Computed values

Crystal & Symmetry & Theory & Result \\
\hline
Pt5Cd & P4/mmm & GGA-PBEsol & unit cell volume (6 atoms) 93.16 Å³ \\
body-centered cubic Nb & - & GGA-PBE & volume of the conventional unit cell 36.02 Å³; number of atoms in the cell 2 \\
orthorhombic LaAu6Zn6 intermetallic & Immm & r²SCAN & unit cell volume (26 atoms) 446.7 Å³ \\
trigonal ordered HgS0.5Te0.5 & P3m1 & GGA-PBEsol & unit cell volume (4 atoms) 119.7 Å³; volume per atom 29.93 Å³ \\